{"compound": "Gd(IO3)3", "space_group": "P21/c", "method": "r2SCAN", "hole effective density of states (Nv) at room temperature [cm^-3]": 7.6e+19, "spacing between the uppermost valence band and the next one of like spin [eV]": 0.03, "energy separation between the spin-up and spin-down valence-band maxima [eV]": 0.07}